1. alpha-GaN: hybrid DFT (HSE06) unit-cell volume (4 atoms) 45.48 Å³
2. Cd3SeTe2 in C222: Stillinger-Weber (force field) unit-cell volume 363.4 Å³, number of formula units Z 2, volume per atom 30.28 Å³
3. cubic GeTe in Fm-3m: DFT (PBEsol) unit-cell volume 204.9 Å³, number of formula units Z 4
4. Ta₂W₄Ti in R3̄m: DFT (r2SCAN) unit-cell volume (hexagonal axes, Z = 3) 345.3 Å³